Task: estimate the DFT-r2SCAN result for BaScO(BO3) in P-6.
Answer: E_f -3.25 eV/atom

Q: What does DFT-r2SCAN give for NaCu2O3 in Cmmm?
A: The solar absorption efficiency of a flat surface is 68 %, the ratio of the two largest principal plasma energies (smaller/larger) is 0.54, the reflectance (555 nm) is 25 %, the localized surface plasmon resonance quality factor −ε1/ε2 at 555 nm is 0.00 and the ΔR between polarizations at 555 nm is 26 points.

Q: What does DFT-PBE give for Lu2MnGa6 in Fm-3m?
A: The E_f is -0.42 eV/atom.

Q: What does DFT-HSE06 give for B3 beryllium telluride (uniaxially strained by -1% along [111])?
A: The calculated bandgap is 2.52 eV.
When unstrained BeTe (zinc blende, F-43m) is measured, the band gap is 2.8 eV (300 K, indirect, optical reflection).